KAg2SnF8 (P2/m) was studied in r²SCAN shifted to the HSE06 gap, where its long-wavelength limit of the optical refractive index n_∞ equals 1.88, its electronic contribution to the dielectric constant equals 3.53, its refractive index at 589 nm equals 1.31, its Δn(λ → ∞) equals 0.846, its Δn(589 nm) equals 0.520 and its absorption threshold for vertical transitions at α = 1 μm⁻¹ equals 1.39 eV.

Within r²SCAN+rVV10 shifted to the HSE06 gap, C24H22CuN4O8 (P-1) is found to have a long-wavelength limit of the optical refractive index n_∞ of 1.70, an electronic contribution to the dielectric constant of 2.90, a refractive index at 589 nm of 1.73, a Δn(λ → ∞) of 0.239, a Δn(589 nm) of 0.262 and an Abbe value of 32.

FePdF6 (R-3) was studied in r²SCAN+U shifted to the HSE06 gap, where its long-wavelength limit of the optical refractive index n_∞ equals 1.82, its electronic contribution to the dielectric constant equals 3.33, its refractive index at 589 nm equals 1.93, its Δn(λ → ∞) equals 0.091, its Δn(589 nm) equals 0.091 and its absorption threshold for vertical transitions at α = 1 μm⁻¹ equals 2.37 eV.

Within r²SCAN+U shifted to the HSE06 gap, MnPdRuO6 (C2/c) is found to have a long-wavelength limit of the optical refractive index n_∞ of 3.18, an electronic contribution to the dielectric constant of 10.1, a refractive index at 589 nm of 3.77, a Δn(λ → ∞) of 0.204, a Δn(589 nm) of 0.420 and an absorption threshold for vertical transitions at α = 1 μm⁻¹ of 1.68 eV.

Within r²SCAN shifted to the HSE06 gap, TlGaSiO4 (P31c) is found to have a long-wavelength limit of the optical refractive index n_∞ of 1.80, an electronic contribution to the dielectric constant of 3.25, a refractive index at 589 nm of 1.84, a Δn(λ → ∞) of 0.020, a Δn(589 nm) of 0.023 and an Abbe value of 34.

InPTe4 (P-42c) was studied in r²SCAN+rVV10 shifted to the HSE06 gap, where its long-wavelength limit of the optical refractive index n_∞ equals 3.05, its electronic contribution to the dielectric constant equals 9.30, its refractive index at 589 nm equals 3.92, its Δn(λ → ∞) equals 0.120, its Δn(589 nm) equals 0.075 and its absorption threshold for vertical transitions at α = 1 μm⁻¹ equals 1.69 eV.

Within r²SCAN+rVV10 shifted to the HSE06 gap, Rb4Ce3PuS8 (R-3m) is found to have a long-wavelength limit of the optical refractive index n_∞ of 2.03, an electronic contribution to the dielectric constant of 4.10, a refractive index at 589 nm of 2.10, a Δn(λ → ∞) of 0.124, a Δn(589 nm) of 0.162 and an absorption threshold for vertical transitions at α = 1 μm⁻¹ of 2.57 eV.

Within r²SCAN shifted to the HSE06 gap, HgPtTeO6 (P-31c) is found to have a long-wavelength limit of the optical refractive index n_∞ of 2.31, an electronic contribution to the dielectric constant of 5.33, a refractive index at 589 nm of 2.43, a Δn(λ → ∞) of 0.180, a Δn(589 nm) of 0.216 and an absorption threshold for vertical transitions at α = 1 μm⁻¹ of 2.86 eV.